{"compound": "UGa2PbBr8", "space_group": "P2/m, no. 10", "method": "hybrid DFT (HSE06)", "calculated band gap [eV]": 2.09}
{"compound": "Al2GaInP4", "space_group": "P-42m, no. 111", "system": "+0.8% axial strain in the [001] direction", "method": "TM", "calculated smallest direct gap [eV]": 1.591}